Calculated properties

[r²SCAN] K3Na2ZnF9 in P-3m1: formation energy per atom = -2.52 eV/atom
[TM] YZrZn2 in Fm-3m: formation energy per atom = -0.24 eV/atom
[GGA-PBEsol] InZnTi2 in P4/mmm: formation energy per atom = -0.20 eV/atom
[GGA-PBEsol] Mo2TiSiC4 in P3m1: formation energy per atom = 0.19 eV/atom
[DFT-LDA] SrSn2Sb2 in R-3m: formation energy per atom = -0.49 eV/atom
[r2SCAN+rVV10] LaSe2 in I4/mmm: formation energy per atom = -1.99 eV/atom
[r²SCAN] ScSeH in P-6m2: formation energy per atom = -1.42 eV/atom
[r2SCANh] InVO4 (indium vanadate) in Pca21: formation energy per atom = -2.06 eV/atom